- LaLuTi2O6 in I-42m: SevenNet-0 (machine-learned potential) unit cell volume (Z = 2) 237.5 Å³
- tetragonal ordered Sc0.6In0.4N in I4/mmm: DFT (PBEsol) unit cell volume (20 atoms) 235.8 Å³
- 1T-NiTe2 in P-3m1: DFT (PBEsol) unit cell volume (3 atoms) 65.36 Å³
- cubic IrRuMgGe in F-43m: r2SCAN+SOC unit cell volume (Z = 4) 222.0 Å³
- KNa2Bi in Fm-3m: r2SCAN+rVV10 unit cell volume 476.5 Å³, number of atoms in the cell 16
- orthorhombic TiKCl2F2 in Cmmm: r2SCAN+U unit cell volume (Z = 2) 256.8 Å³
- tetragonal AlTc in P4/mmm: r2SCAN meta-GGA unit cell volume 28.44 Å³, number of atoms in the cell 2
- monoclinic Hf3Si3N8 in C2: MACE-MPA-0+D3(BJ) (machine-learned potential) unit cell volume (Z = 2) 323.0 Å³